Simulation summary

HSE06 with spin–orbit coupling predicts that orthorhombic Ba3MgGe2 in Ibam has an undoped Seebeck coefficient α at 300 K (scattering rate ∝ DOS) of -640 uV/K, an undoped Seebeck coefficient α at 600 K (scattering rate ∝ DOS) of -383 uV/K and an undoped Seebeck coefficient α at 900 K (scattering rate ∝ DOS) of -260 uV/K.

r2SCAN predicts that Sr2Pt3Sn4Ge in P-4m2 has an unscreened Drude plasma energy of 3.96 eV, a lowest bare plasma energy over all polarisations of 2.28 eV, a lowest-energy plasmon of 12.49 eV, a −ε1/ε2 at 633 nm of 0.44, a solar absorptivity of the opaque material of 38 % and a daylight transmission at 10 nm thickness of 31 %.

r2SCAN gives SrV2O6 in Pnma a specific heat c at T = 300 K of 0.589 J g⁻¹ K⁻¹.

r2SCAN+rVV10 predicts that monoclinic Nb2O5 (niobium pentoxide) in P2_1/m (at 300 K) has a median heat-carrier MFP of 16 nm, a median velocity of the phonons responsible for heat conduction of 3.1 km/s and a median phonon lifetime (heat-carrying modes) of 5.2 ps.

r2SCAN+rVV10 predicts that orthorhombic PbO (lead(II) oxide) in Pnma has a lowest ω_opt(Γ) (< 0 if imaginary) of 16.45 cm^-1.

r2SCAN gives tetragonal LaMnRuC2 in I-4m2 a ρλ product along the least favorable axis of 26.1 ×10⁻¹⁶ Ω m² and a degree of spin polarization of the current of 6 %.

r2SCAN predicts that monoclinic FeSbO2F2 in C2/c has an antiferromagnetic-to-paramagnetic transition temperature of 234 K and a smallest spin wave velocity of 8.0 km/s.

LDA gives Ga5Sb3N7As in P3m1 a near-Fermi-level density of states (DOS, window half-width ≈ 0.4 eV) of 0.302 states/eV per atom.

r2SCAN predicts that rhombohedral Ag3CuO2 in R-3m has a mass density of 7.00 g/cm3.

HSE06 with spin–orbit coupling gives rhombohedral TeSe2 in R-3m a 300 K thermoelectric power (TEP) without doping of -242 uV/K, a 600 K thermoelectric power (TEP) without doping of -108 uV/K and a 900 K thermoelectric power (TEP) without doping of -61 uV/K.

r2SCAN predicts that C on O's site in bixbyite In2O3 in Ia-3 (remark: C_O(+6) may not be converged; the host may rearrange around C_O(+4)) has a (4+/6+) transition level above the valence band of 0.39 eV.

r2SCAN gives tetragonal MgTaCo2 in P4/mmm an orbital-resolved DOS at EF for Ta 5d (eV⁻¹ per Ta atom) of 0.29 and an orbital-resolved DOS at EF for Co 3d (eV⁻¹ per Co atom) of 0.35.

BLYP gives Tm2S3 in Ia-3 (remark: 4f levels left out) a calculated bandgap of 2.4 eV. Experimentally, Tm2S3 (cubic) has a band gap of 2.43 eV.

r2SCAN gives YBiO3 in Pnma (at 300 K) a median heat-carrier MFP of 32 nm, a median velocity of the phonons responsible for heat conduction of 2.2 km/s and a median phonon lifetime (heat-carrying modes) of 15 ps.

r2SCAN+rVV10 with HSE06 band edges gives the point defect O_{N} in monoclinic C9H7AgN2 in P2_1 (site 2a at 0.02 0.51 0.29) a (0/+) donor level above the valence band of 1.99 eV, a (0/+) donor level below the conduction band of 1.79 eV, a (−/0) acceptor level above the valence band of 3.38 eV and a (−/0) acceptor level below the conduction band of 0.39 eV.

PBEsol+DMFT gives Fe3Ge in Pm-3m (+1.6% biaxial strain in the (001) plane, other dimensions held) a largest paramagnetic-state d-shell local moment at long times of 1.942 μB and a maximum instantaneous local moment of a d shell of 2.407 μB.

r2SCAN+rVV10 predicts that monoclinic In2SnSe3 in P2_1/m has a hole effective mass at 27° from the a* axis of 0.29 m0, an effective hole mass parallel to b of 0.74 m0 and a hole effective mass along [10−1] of 0.90 m0.

r2SCAN+SOC predicts that NbMo3 in Fm-3m has a V/N of 16 Å3/atom.

r2SCAN gives PtS in P42/mmc a low-frequency dielectric constant of 14.

HSE06 predicts that Mg on Hf's site in HfO2 in Pca21 (remark: the host may rearrange around Mg_Hf(+1)) has a μ_spin(q = +1) of 1 μB.

r2SCAN gives orthorhombic Tm3Pt in Pnma a plasma frequency of 1.96 eV, a root mean square (RMS) electron velocity on the Fermi surface of 2.03 ×10⁵ m/s, a resistivity–mean free path product (ρλ) of 29.0 ×10⁻¹⁶ Ω m², a minimum plasma energy ħω_p of 1.88 eV, a highest plasma frequency ωp in any direction of 2.02 eV and a ρλ product along the best axis of 26.3 ×10⁻¹⁶ Ω m².

r2SCAN gives tetragonal Cs3PtH5 in P4/mbm a first-neighbor distance r(Pt–H) of 1.65 Å and a first-neighbor distance r(Cs–H) of 2.98 Å.

PBEsol predicts that AlB2-type MnB2 in P6/mmm has a resistivity at 300 K with current parallel to a of 32 micro-ohm cm and a ρc(300 K) of 21 micro-ohm cm. When MnB2 (P6/mmm) is measured, the resistivity is 71 μΩ cm (293 K).

r2SCAN gives Ti3P-type Ta3Ge a bulk elastic modulus of 213 GPa.

r2SCAN with spin–orbit coupling gives tetragonal In2MoO6 in P4_2/mnm (remark: The undoped crystal's own electrons and holes change the coefficient by 10 μV/K or more up to 10¹⁸ per cm³ at 900 K, and the second set's often at heavier doping and lower temperature too. Those values hang on the gap, and on giving electrons and holes the same relaxation time. r2SCAN usually makes a gap too narrow. HSE06 gives these bands a gap of 2.32 eV) a 900 K thermoelectric power (TEP) without doping of -480 uV/K.

r2SCAN predicts that the (112) surface of KAgF4 in I4/mcm (ending in F over 2 F, from the bulk band edges) has a surface ionisation energy of 8.7 eV.

PBEsol predicts that the point defect Vac_{La}× in rhombohedral La2TeH4 in R-3m (49-atom cell, from the pure elements) has a defect formation energy of 8.2 eV.

r2SCAN gives tetragonal Ba2Zn3Ga5 in P-4m2 a shear modulus of elasticity of 29.6 GPa, a modulus of elasticity in tension of 74.8 GPa, a Poisson's ratio ν of 0.26, a mass density of 6.18 g/cm3, an incompressibility K of 52.4 GPa and an A^U of 0.27.

r2SCAN+U gives CaMg30TiO32 in P4/mmm an energy above the hull (EAH) of 33 meV per atom and a mass density of 3.62 g/cm3.

r2SCAN with spin–orbit coupling gives holes in AgAlGeS4 in I-4 a 300 K Seebeck coefficient when doped to 1e+18 carriers per cubic centimeter of 667 uV/K, a 300 K Seebeck coefficient when doped to 1e+19 carriers per cubic centimeter of 469 uV/K, a 300 K Seebeck coefficient when doped to 1e+20 carriers per cubic centimeter of 278 uV/K and a 300 K Seebeck coefficient when doped to 1e+21 carriers per cubic centimeter of 119 uV/K.

r2SCAN+rVV10 predicts that cubic Rb2CeNpS6 in Fm-3m has a DOS effective mass md* of the conduction band of 5.4 m0, a Nc at 300 K of 3.2e+20 cm^-3, a separation between the lowest conduction band and the next one of the same spin of 0.00 eV, a hole effective mass of 0.59 m0, a mdh* of 3.0 m0 and a valence-band effective DOS at 300 K of 1.3e+20 cm^-3.

HSE06 gives trigonal AgRuF6 in P-31c a calculated smallest direct gap of 2.07 eV.